| Crystal | Symmetry | Functional | Result |
|---|---|---|---|
| ordered Al0.5Ga0.5B2 | C2/m | DFT-PBEsol | volume of the conventional unit cell (48 atoms) 428.9 Å³; volume per atom 8.935 Å³ |
| C2H6Zn | P2_1/c | rVV10 | volume of the conventional unit cell 345.2 Å³; number of atoms in the cell 36; volume per atom 9.589 Å³ |
| NaLiBeO2 | Pbcm | r²SCAN+rVV10 | volume of the conventional unit cell 210.0 Å³; number of formula units Z 4 |
| TiSn3S8 | P3m1 | rev-vdW-DF2 | volume of the conventional unit cell 266.4 Å³; number of atoms in the cell 12 |
| Co2MoVP4 | P-6m2 | DFT (LDA) | volume of the conventional unit cell (Z = 1) 98.96 Å³ |
| Na2InBi | Fm-3m | DFT-r2SCAN | volume of the conventional unit cell (16 atoms) 439.2 Å³ |
| lithium zinc antimonide | P4/nmm | DFT-PBE | volume of the conventional unit cell 125.8 Å³; number of formula units Z 2 |
| Hg2BiBr | R-3m | DFT-PBE | volume of the conventional unit cell (hexagonal axes, 12 atoms) 375.5 Å³ |
| ScZr2Al3 | Imma | PET-OMAD-S (machine-learned potential) | volume of the conventional unit cell 450.6 Å³; number of formula units Z 4 |
| Nb3Mn2Pd | P4/mmm | MACE-MPA-0 (machine-learned potential) | volume of the conventional unit cell (6 atoms) 92.10 Å³; volume per atom 15.35 Å³ |
| Ti4AlGeC2 | P-6m2 | LAK | volume of the conventional unit cell (Z = 1) 111.1 Å³ |
| ordered In0.25Ga0.75P0.25Sb0.75 | P1 | PET-OMAD-S (machine-learned potential) | volume of the conventional unit cell 221.0 Å³; number of atoms in the cell 8; volume per atom 27.63 Å³ |
| LaPtZn | Pnma | DFT-r2SCAN | volume of the conventional unit cell 257.3 Å³; number of atoms in the cell 12; volume per atom 21.44 Å³ |
| hafnium monosilicide | Cmmm | DFT-PBEsol | volume of the conventional unit cell (Z = 2) 68.34 Å³; volume per atom 17.08 Å³ |
| MnNi5Zn4 | P4/mmm | DFT-r2SCAN | volume of the conventional unit cell (10 atoms) 117.3 Å³; volume per atom 11.73 Å³ |
| Mg3La | Fm-3m | WC | volume of the conventional unit cell (16 atoms) 411.1 Å³ |